DFT results

B$_3$Co$_6$GeHf$_3$Si$_2$ (Fmm2) by GGA-PBEsol => unit cell volume 691.4 Å³, number of atoms in the cell 60, volume per atom 11.52 Å³
RuSn (P2$_1$3) by r²SCAN => cell volume V (Z = 4) 137.1 Å³
CsN$_4$TaW (P31m) by r²SCAN+rVV10 => unit-cell volume (Z = 2) 279.2 Å³, volume per atom 19.94 Å³
LiMg$_6$ (R-3) by r²SCAN => unit cell volume (hexagonal axes) 460.1 Å³, number of atoms in the cell 21
Cu2HgSnSTe3 (Cm) by SG4 => volume of the unit cell (16 atoms) 432.3 Å³, volume per atom 27.02 Å³
As$_3$Ga$_2$In$_2$N (Pm) by MACE-MPA-0+D3(BJ) (machine-learned potential) => unit-cell volume (Z = 1) 175.4 Å³
Mg6CdZn (I4/mmm) by BLYP => cell volume 357.9 Å³, number of atoms in the cell 16
CoNi (Pm-3m) by PET-OMat-S (machine-learned potential) => conventional cell volume 21.89 Å³, number of formula units Z 1
AgAsSr (Immm) by PET-MAD-S 1.6 (machine-learned potential) => volume of the conventional unit cell 303.7 Å³, number of formula units Z 4, volume per atom 25.31 Å³
MoZn$_3$ (Pm-3m) by GGA-PBE => unit cell volume 57.65 Å³, number of atoms in the cell 4
CF-type monocalcium aluminate by HSEsol => cell volume V 257.3 Å³, number of formula units Z 4
AgPt$_2$Zn$_2$ (P4/mbm) by r²SCAN+SOC => conventional cell volume (10 atoms) 154.7 Å³, volume per atom 15.47 Å³
CoSnU (P-62m) by GGA-PBEsol => conventional cell volume (9 atoms) 166.1 Å³, volume per atom 18.46 Å³
Ga2AlN2Sb (P3m1) by MACE-MPA-0 (machine-learned potential) => conventional cell volume (12 atoms) 198.7 Å³
NiPb3 (Cmce) by r²SCAN => unit cell volume 784.6 Å³, number of formula units Z 8
CuO (Cmce) by rVV10 => cell volume V (Z = 8) 172.3 Å³
AlAs$_2$Ga$_5$P$_4$ (Cm) by GGA-PBEsol => conventional cell volume 502.9 Å³, number of formula units Z 2
Mg$_{39}$O$_{40}$Pb (Fmmm) by r²SCAN => conventional cell volume 3034 Å³, number of formula units Z 4, volume per atom 9.480 Å³
Ge$_3$TaTiV (Imm2) by optB88-vdW => cell volume V 208.7 Å³, number of formula units Z 2
chalcopyrite beryllium silicon nitride by SOGGA => volume of the unit cell 132.9 Å³, number of atoms in the cell 16, volume per atom 8.307 Å³
Ge4Si3C (P3m1) by HSE => unit-cell volume (8 atoms) 152.1 Å³
CaO$_3$Ta (I4/mcm) by GGA-PBEsol => unit-cell volume (20 atoms) 245.7 Å³
O$_{48}$Sn$_{15}$TeTi$_8$ (Cmm2) by HSE => conventional cell volume (144 atoms) 1660 Å³
rhombohedral tungsten disulphide by r²SCAN+rVV10 => cell volume (hexagonal axes) 162.5 Å³, number of formula units Z 3
CHf$_2$Si (Pmn2$_1$) by GGA-PBEsol => unit cell volume 123.4 Å³, number of atoms in the cell 8
D03 Mg$_3$Nd by GGA-PBE => conventional cell volume (16 atoms) 408.2 Å³
Al$_6$Hf$_4$NbW (C2/m) by HISS => unit cell volume 422.2 Å³, number of atoms in the cell 24
CdHgSTe (P4/mmm) by RPBE => unit cell volume 101.8 Å³, number of formula units Z 1, volume per atom 25.45 Å³
SSeW (P-6m2) by rev-vdW-DF2 => unit-cell volume 115.4 Å³, number of formula units Z 2
Eu2CuS3 (Pnma) by r²SCAN => unit-cell volume (24 atoms) 506.9 Å³
TaHfSe4 (P-6m2) by vdW-DF-cx => cell volume V (6 atoms) 134.0 Å³
SSe$_3$Sn$_6$Te$_2$ (Pmm2) by SOGGA => unit-cell volume (Z = 1) 322.2 Å³